| formula | case | theory | remark | result |
|---|---|---|---|---|
| diamond cubic Si | (B_Si–B_Si) defect complex | DFT-HSE06 | - | net spin moment (charge 0) 0 μB; net spin moment (charge -2) 0 μB |
| α-Al2O3 | (Mg_Al–V_Al) defect complex | DFT-HSE06 | Mg_Al–v_Al can rearrange into a lower defect; another spin is within 0.1 eV | net spin moment (charge -1) 1 μB |